- cubic BaF2 (space group Fm-3m), (110) surface, ending in half a plane of BaF2 over BaF2: r²SCAN outward relaxation of surface Ba atoms relative to the slab center -0.17 angstrom, outward relaxation of surface F atoms relative to the slab center -0.09 angstrom
- tricopper silicide(110) slab (space group Pm-3m, no. 221), top layer a half-occupied layer of Cu, then CuSi: r²SCAN outward relaxation of surface Cu atoms relative to the slab center -0.23 angstrom
- Ca2ZnSbN(101) slab (space group P4/mmm, no. 123), top layer a half-occupied layer of CaZn, then CaSbN: r²SCAN outward relaxation of surface Ca atoms relative to the slab center -0.18 angstrom, outward relaxation of surface Zn atoms relative to the slab center -0.42 angstrom
- Sr6YFe(BO3)6(11-20) slab (space group R-3, no. 148), top layer SrO, then Sr: r2SCAN+U outward relaxation of surface Sr atoms relative to the slab center -0.20 angstrom, outward relaxation of surface O atoms relative to the slab center 0.00 angstrom